First-principles data

- Zr3Ni3As4 [I-43d]: DFT (r2SCAN) size of the Ni NMR quadrupolar coupling C_Q 3.62 MHz, highest Ni NQR frequency 1.81 MHz, electric field gradient V_zz at As -8.40 ×10²¹ V/m², As quadrupolar asymmetry parameter η_Q 0.00, size of the As NMR quadrupolar coupling C_Q 63.2 MHz, highest As NQR frequency 31.6 MHz
- SrLaPd10 [Pmmm]: DFT (r2SCAN) size of the La NMR quadrupolar coupling C_Q 49.4 MHz, highest La NQR frequency 10.6 MHz